NiAs-type IrTe; DFT (r2SCAN); total magnetic moment: 0.00 μB/formula unit
Pt₄CuSb₃ (P4/mmm, #123); r2SCAN+rVV10; total spin moment: 0.00 μB/formula unit
MgPtCd₂ (Fm-3m, #225); DFT (r2SCAN); net moment m per formula unit: 0.00 μ_B
KMoOsO₆ (P-31m, #162); DFT-PBEsol (remark: doubtful); total magnetic moment per formula unit: 0.20 μB
CsAgSb (Cmcm); DFT (r2SCAN); net moment m per formula unit: 0.00 μ_B
Zr₅Sb₃O (P6₃/mcm, #193); DFT (r2SCAN); magnetic moment: 0.00 μB/formula unit
GdFe₄Al₈ (I4/mmm, #139); DFT (r2SCAN); net moment: 0.02 μB/formula unit
PbGe₄O₁₀ (Pnnm, #58); r2SCAN+rVV10; total magnetic moment: 0.00 μB/formula unit